First-principles data

wolframite-type scandium tantalate; an independent-particle absorption spectrum (r2SCAN, shifted to HSE06's gap); calculated optical absorption edge minus bandgap: 0.06 eV; double refraction for 589 nm light: 0.087; index of refraction at 589 nm: 2.13